DFT results

We ran r2SCAN on Li3LuP2 in P-3m1, No. 164 and found that its hole mass (in the ab plane) is 1.0 m_e and its hole mass (along c) is 0.16 m_e.
When Cl8NaPb2Sc in P2/m, No. 10 is calculated with r²SCAN+rVV10, the hole mass (at 18° from the normal to the ab plane) is 0.70 m_e, the hole mass (at 18° from a) is 2.0 m_e and the hole mass (along b) is 5.7 m_e.
When CrF8In2 in C2/m, No. 12 is calculated with r²SCAN+U, the hole mass (at 24° from [101]) is 1.7 m_e and the hole mass (along b) is 3.8 m_e.
We ran r²SCAN+U on Cr2O6VZn in P1, No. 1 and found that its hole mass (at 8° from c) is 2.3 m_e, its hole mass (at 5° from the normal to the ac plane) is 13 m_e and its hole mass (at 28° from [101]) is 29 m_e.